Calculated properties

Crystal & Space group & Method & Result \\
\hline
VB & P21/m & PET-MAD-S 1.6 (machine-learned potential) & unit cell volume 36.01 Å³; number of formula units Z 2; volume per atom 9.002 Å³ \\
NH4GeBr3 & R3m & r²SCAN+D4 & unit cell volume (hexagonal axes, 27 atoms) 534.9 Å³ \\